{"formula": "NiSn(PO₄)₂", "sg": "#11", "xc": "r2SCAN+U", "mean Bader charge (Ni) [e]": 1.45, "mean Bader charge (Sn) [e]": 2.70, "mean Bader charge (P) [e]": 3.87, "mean Bader charge (O) [e]": -1.49}
{"formula": "Sc₄MgPtCu₂", "sg": "#166", "xc": "r2SCAN meta-GGA", "mean Bader charge (Sc) [e]": 1.44, "mean Bader charge (Mg) [e]": 1.12, "mean Bader charge (Pt) [e]": -2.52, "mean Bader charge (Cu) [e]": -2.18}
{"formula": "LiSi₂N₃", "sg": "#36", "xc": "r2SCAN meta-GGA", "mean Bader charge (Li) [e]": 0.89, "mean Bader charge (Si) [e]": 3.19, "mean Bader charge (N) [e]": -2.42}
{"formula": "Tl₂InBr₃", "sg": "#167", "xc": "r2SCAN+rVV10", "mean Bader charge (Tl) [e]": 0.66, "mean Bader charge (In) [e]": 0.72, "mean Bader charge (Br) [e]": -0.68}